Simulation summary

We ran r2SCAN on Ga3RhSn2Y3 (P-62m) and found that its mean Bader atomic volume of yttrium is 16.6 Å³, its mean Bader atomic volume of rhodium is 22.8 Å³, its mean Bader atomic volume of gallium is 19.5 Å³ and its mean Bader atomic volume of tin is 32.5 Å³.
When Co2Y2Zn3 (C2/m) is calculated with r2SCAN, the magnetization M is 0.00 μB/atom.
We ran HSE06 on CoGaCr2O6 (R3) and found that its largest unsigned sphere-projected magnetic moment among chromium sites is 2.48 μB.
We ran r2SCAN on spinel CuRh2S4 and found that its volume-normalized absorption cross section of a small nanosphere in water (400–700 nm) is 11 μm²/μm³ and its volume-normalized absorption cross section of a small nanosphere in water (700–1350 nm) is 3.5 μm²/μm³.
We ran r2SCAN on Al3Ni2U (P6/mmm) and found that its volume is 15.7 Å³/atom.
We ran HSE06 with spin–orbit coupling on valence-band holes in In2O7Pt2 (Fd-3m) and found that its maximum power factor per unit relaxation time (PF/τ) at 300 K is 5.2 ×10¹⁰ W/(m K² s), its maximum power factor per unit relaxation time (PF/τ) at 600 K is 14 ×10¹⁰ W/(m K² s) and its maximum power factor per unit relaxation time (PF/τ) at 900 K is 21 ×10¹⁰ W/(m K² s).
We ran HSE06 on PbNi2Sn2O7 (I4/mmm) (remark: not the ground state) and found that its max. atomic spin moment m_s is 1.750 μB.
When valence-band holes in B2CaO8Si2 (P-1) is calculated with r2SCAN with spin–orbit coupling, the thermopower at 300 K for a doping level of 1e+18 cm⁻³ is 659 uV/K, the thermopower at 300 K for a doping level of 1e+19 cm⁻³ is 461 uV/K, the thermopower at 300 K for a doping level of 1e+20 cm⁻³ is 263 uV/K and the thermopower at 300 K for a doping level of 1e+21 cm⁻³ is 80 uV/K.
We ran r2SCAN+rVV10 on SSeTe2Y4 (P2/m) and found that its principal EFG component V_zz at the Se site is -2.13 ×10²¹ V/m², its asymmetry parameter of the electric field gradient at Se is 0.55, its principal EFG component V_zz at the S site is -0.61 ×10²¹ V/m², its asymmetry parameter of the electric field gradient at S is 0.20, its S quadrupolar coupling magnitude is 1.02 MHz and its highest S NQR frequency is 0.513 MHz.
We ran HSE06 on a neutral hydrogen vacancy in Br2H4MnO2 (C2/m) (36-atom supercell) (remark: not the ground state) and found that its computed HOMO-LUMO gap is 2.044 eV, its M_tot per cell is 19 μB and its max. atomic spin moment m_s is 4.578 μB.
When Sn2CGe (P-4m2) is calculated with r2SCAN, the lowest zone-center optical phonon frequency (negative if imaginary) is 47.30 cm^-1.
We ran revTPSS on O4PTb (I41/amd) and found that its polycrystalline shear modulus G is 59.6 GPa, its Young's modulus of a randomly oriented polycrystal is 157 GPa, its isotropic transverse contraction ratio is 0.316, its C11 is 262 GPa, its C12 is 27.7 GPa and its C13 is 94.8 GPa.
When Zn2InCr3S8 (R-3m) is calculated with r2SCAN and HSE06, the ε_∞ is 7.13, the vibrational part of the static dielectric constant is 3.82, the index of refraction is 2.67, the optical anisotropy Δn is 0.073, the sub-gap reflectivity R is 0.207 and the electronic polarizability α_e is 42.2 Å³ per formula unit.
We ran DD-RSH-CAM with spin-orbit coupling on ordered Mg0.25Zn0.75Te (I-42m) and found that its computed excess of the smallest direct bandgap over the fundamental bandgap at the DD-RSH-CAM level is 0.00 eV.
When FNTi (Pmmn) is calculated with r2SCAN+rVV10, the average partial charge on titanium by Bader partitioning is 2.20 e, the average partial charge on nitrogen by Bader partitioning is -1.47 e and the average partial charge on fluorine by Bader partitioning is -0.74 e.
We ran r2SCAN on Sr2NiPt4Sn3 (P-4m2) and found that its shortest Ni–Pt bond length is 2.63 angstrom, its shortest Pt–Sn bond length is 2.63 angstrom and its shortest Sr–Pt bond length is 3.45 angstrom.
When Zr2CrIr2CuAl2 (P-4m2) is calculated with r2SCAN, the Zr 4d orbital occupancy per atom is 3.2, the occupied Zr 4d band centre relative to E_F is -3.09 eV, the Cr 3d orbital occupancy per atom is 5.0, the occupied Cr 3d band centre relative to E_F is -2.54 eV, the Ir 5d orbital occupancy per atom is 8.0 and the occupied Ir 5d band centre relative to E_F is -3.37 eV.
When Si on B's site in gamma-BiB3O6 (P21/c) (site 4e at 0.32 0.66 0.79) is calculated with DD-RSH-CAM, the (+/0) defect level above the top of the valence band is 5.15 eV, the (+/0) defect level below the bottom of the conduction band is 0.91 eV, the (0/-) defect level above the top of the valence band is 5.34 eV and the (0/-) defect level below the bottom of the conduction band is 0.71 eV.
We ran r2SCAN on La2RhCu3Ge4 (P-4m2) and found that its principal EFG component V_zz at the La site is -2.41 ×10²¹ V/m², its asymmetry parameter of the electric field gradient at La is 0.15, its La quadrupolar coupling magnitude is 12.0 MHz, its highest La NQR frequency is 2.57 MHz, its principal EFG component V_zz at the Rh site is -2.94 ×10²¹ V/m² and its asymmetry parameter of the electric field gradient at Rh is 0.00.
We ran r2SCAN on Sr2ScMg3Sn4 (P-4m2) and found that its Sr 4d PDOS at E_F (states/eV/Sr atom) is 0.25, its Sc 3d PDOS at E_F (states/eV/Sc atom) is 0.98, its Sn 5s PDOS at E_F (states/eV/Sn atom) is 0.032 and its Sn 5p PDOS at E_F (states/eV/Sn atom) is 0.18.
When InLaYZn (F-43m) is calculated with PBEsol, the lowest zone-center optical phonon frequency (negative if imaginary) is 93.87 cm^-1.
We ran HSE06 on N6Nb5Ta (R32) (remark: doubtful: it includes the strain energy of another functional's geometry) and found that its enthalpy of formation is -1.29 eV atom⁻¹.
When ilmenite-type CaSnO3 (0001) grown on tetragonal Sr3Ti2O7 (001) is calculated with r2SCAN+rVV10 with HSE06 band edges, the valence band offset of CaSnO3 with respect to Sr3Ti2O7 is -1.45 eV and the conduction band offset of CaSnO3 with respect to Sr3Ti2O7 is -0.10 eV.
We ran r2SCAN on Ni5Y2Zn5 (Pmmm) and found that its Y 4d PDOS at E_F (states/eV/Y atom) is 0.77, its Ni 3d PDOS at E_F (states/eV/Ni atom) is 0.49 and its Zn 3d PDOS at E_F (states/eV/Zn atom) is 0.015.